When CdSbAsO6 (P-31c, #163) is calculated with r2SCAN shifted to the HSE06 gap, the optical absorption edge at 1 μm⁻¹ (direct transitions only) is 4.09 eV, the computed blueshift of the absorption onset from the bandgap is 0.34 eV, the optical absorption edge at 10 μm⁻¹ (direct transitions only) is 5.23 eV, the direct absorption coefficient at 589 nm is 0.00 per μm and the ideal solar cell efficiency for a 0.5 μm thick absorber with direct absorption only is 0.0 %. We ran DFT-r2SCAN on strontium scandate (Cmcm, #63) and found that its average on-site force constant of Sr is 156 N/m, its average on-site force constant of Sc is 246 N/m and its average on-site force constant of O is 164 N/m. When electrons in MgSO4·5H2O (P-1) is calculated with HSE06 + SOC, the S at carrier concentration 1e+18 cm⁻³ and T = 300 K is -407 μV K⁻¹, the S at carrier concentration 1e+19 cm⁻³ and T = 300 K is -216 μV K⁻¹ and the S at carrier concentration 1e+20 cm⁻³ and T = 300 K is -70 μV K⁻¹. We ran HSE06 + SOC on positive charge carriers (holes) in CaFe2O4-type strontium yttrium oxide and found that its S at carrier concentration 1e+18 cm⁻³ and T = 600 K is 745 μV K⁻¹, its S at carrier concentration 1e+19 cm⁻³ and T = 600 K is 546 μV K⁻¹, its S at carrier concentration 1e+20 cm⁻³ and T = 600 K is 350 μV K⁻¹ and its S at carrier concentration 1e+21 cm⁻³ and T = 600 K is 167 μV K⁻¹. We ran DFT-r2SCAN on a neutral silver vacancy defect (VAg) in TiAg3Zn12 (P4/mmm, #123) (1b position, fractional coordinates (0, 0, 0.5), silver-rich conditions) and found that its unrelaxed E_form is 0.43 eV and its change in total magnetic moment is 0.0 Bohr magnetons. When a sheet of Sc2PTe2 (R-3m) (2 layers) is calculated with rVV10, the energy of cleavage is 0.47 J m⁻². When Mg2PtAl (P6_3/mmc, #194) is calculated with DFT-r2SCAN, the cell parameter a is 4.353 Å, the lattice parameter c is 8.631 Å, the crystal density is 6.347 g/cm^3 and the average nearest-neighbor distance is 2.686 Å. When C(111) [Fd-3m] covered by ZrS2(0001) [P-3m1] is calculated with r2SCAN+rVV10 with HSE06 band edges, the E_v(ZrS2) - E_v(C) is -0.0774 eV and the E_c(ZrS2) - E_c(C) is -3.71 eV.